Task: estimate the HSE06+D3 result for a 2D slab of Sn$_{4}$GeS$_{5}$Se$_{5}$ (Cm) (1 layer thick).
Answer: cleaving energy 0.2 J/m²

Task: estimate the r2SCAN with spin–orbit coupling result for zinc oxide (ZnO) (P6$_{3}$mc) (remark: The undoped crystal's own electrons and holes change the coefficient by 10 μV/K or more up to 10¹⁸ per cm³ at 900 K, and the second set's often at heavier doping and lower temperature too. Those values hang on the gap, and on giving electrons and holes the same relaxation time. r2SCAN usually makes a gap too narrow).
Answer: undoped Seebeck coefficient at 600 K -814 μV/K and undoped Seebeck coefficient at 900 K -535 μV/K